formula, space group, method, result
monoclinic TiTaCr, C2/c, DFT-r2SCAN, formation energy 0.0 eV per atom
Y2Ni3RuP4, P-4m2, DFT-r2SCAN, plasma frequency 3.05 eV; rms Fermi velocity 4.83 ×10⁵ m/s; resistivity times mean free path 27.6 ×10⁻¹⁶ Ω m²; lowest plasma frequency 2.58 eV; highest plasma frequency 3.27 eV; resistivity times mean free path along best axis 23.7 ×10⁻¹⁶ Ω m²
orthorhombic YZrZn, Cmcm, r²SCAN+SOC, density of states within about 0.4 eV of the Fermi level 0.775 states/eV per atom
monoclinic C7H19Cl2N3OPtS, Cc, r²SCAN+rVV10 shifted to the HSE06 gap, refractive index at long wavelengths 1.69; electronic permittivity 2.86; refractive index at 589 nm 1.72; birefringence at long wavelengths 0.095; birefringence at 589 nm 0.108; Abbe number 32